* PtCuZn2 (space group Pmmn): r²SCAN mean Bader charge on platinum atoms -1.03 e, mean Bader charge on copper atoms 0.13 e, mean Bader charge on zinc atoms 0.45 e
* Dy6CrSi2S14 (space group P1): r²SCAN mean Dy Bader volume 15.6 Å³, mean Cr Bader volume 10.8 Å³, mean Si Bader volume 5.3 Å³, mean S Bader volume 25.6 Å³